Computed values

formula & symmetry & case & method & lattice specific heat at 298 K in the harmonic approximation (r2SCAN) [J/(mol K)] & measured \\
\hline
L10 NiZn & - & - & r2SCAN, harmonic, at constant volume & 46.6 & - \\
alpha-Bi$_4$(P$_2$Se$_6$)$_3$ & - & - & r2SCAN+rVV10, harmonic, at constant volume & 641 & - \\
Mn2Rh & I4/mmm & - & r2SCAN, harmonic, at constant volume & 69.9 & - \\
Al2 Be1 N4 Si1 & Pmn2$_1$, #31 & - & r2SCAN, harmonic, at constant volume & 111.2 & - \\
TiTa2W2B4C3 & P-6m2 & - & r2SCAN, harmonic, at constant volume & 194 & - \\
RbKSi2 & P23 & - & r2SCAN, harmonic, at constant volume & 92.8 & - \\
Ga1 In1 O5 Zn2 & P6$_3$/mmc, #194 & - & r2SCAN, harmonic, at constant volume & 175.5 & - \\
Ge3 Ti4 & I$\bar{4}$3d, #220 & - & r2SCAN, harmonic, at constant volume & 160.3 & - \\
tetragonal zircon BiVO$_4$ & I4$_1$/amd, #141 & element: Bi & r2SCAN, harmonic, at constant volume & 115.8 & - \\
Ti4Ag9C3 & R-3m & - & r2SCAN, harmonic, at constant volume & 341 & - \\
Ba1 S3 Sn1 & Pnma, #62 & - & r2SCAN+rVV10, harmonic, at constant volume & 116.0 & - \\
chalcopyrite MgSnAs2 & I-42d & - & r2SCAN, harmonic, at constant volume & 93.2 & - \\
Ag2 Ge1 Mg1 S4 & I$\bar{4}$2m, #121 & - & r2SCAN, harmonic, at constant volume & 180.8 & - \\
ordered Hg$_{0.75}$Zn$_{0.25}$Te & I$\bar{4}$2m, #121 & - & r2SCAN+rVV10, harmonic, at constant volume & 48.8 & - \\
Ag2 S1 & P2$_1$2$_1$2$_1$, #19 & - & r2SCAN, harmonic, at constant volume & 71.7 & Ag2 S1 (α): heat capacity = 76.53 J/(mol K) (298 K) \\
AgAlO2 & P63/mmc & - & r2SCAN, harmonic, at constant volume & 72.8 & - \\
Cd2 Dy1 Pd1 & Cmcm, #63 & - & r2SCAN, harmonic, at constant volume & 97.6 & - \\
Fe7 Ni2 & P$\bar{3}$m1, #164 & - & r2SCAN, harmonic, at constant volume & 204.3 & - \\
H4 La1 Th1 & I4$_1$/amd, #141 & - & r2SCAN, harmonic, at constant volume & 71.4 & - \\
C1 O32 Sc7 V7 Zr1 & Fmm2, #42 & - & r2SCAN, harmonic, at constant volume & 854 & - \\
Ni1 Re3 & Pm$\bar{3}$m, #221 & element: Ni & r2SCAN, harmonic, at constant volume & 94.8 & - \\
Ba4 Pt1 Zn3 & Pmm2, #25 & - & r2SCAN, harmonic, at constant volume & 196.8 & - \\
N1 Ta1 & P$\bar{6}$2m, #189 & - & r2SCAN, harmonic, at constant volume & 35.8 & heat capacity = 41 J/(mol K) (ε, hexagonal) \\
L12 CoNi$_3$ & - & - & r2SCAN, harmonic, at constant volume & 91.6 & - \\
LiCa3AlAs2S2 & R3m & - & r2SCAN+rVV10, harmonic, at constant volume & 202.5 & - \\
Ca3N & R-3c & - & r2SCAN+rVV10, harmonic, at constant volume & 89.6 & - \\
ordered Cd$_{0.5}$Zn$_{0.5}$S & Pmn2$_1$, #31 & - & r2SCAN+rVV10, harmonic, at constant volume & 45.6 & - \\
As3 Co2 Mn3 Ru1 & Amm2, #38 & - & r2SCAN, harmonic, at constant volume & 209.7 & - \\
B2 Be1 O4 & R$\bar{3}$, #148 & - & r2SCAN, harmonic, at constant volume & 78.4 & - \\
Ag2 Cs1 I4 Tl1 & P4/mcc, #124 & element: Ag & r2SCAN+rVV10, harmonic, at constant volume & 197.6 & - \\
N2 Sc2 Ti1 & Immm, #71 & - & r2SCAN, harmonic, at constant volume & 98.5 & - \\
Al7 Ni16 Zr6 & Fm$\bar{3}$m, #225 & - & r2SCAN, harmonic, at constant volume & 655 & - \\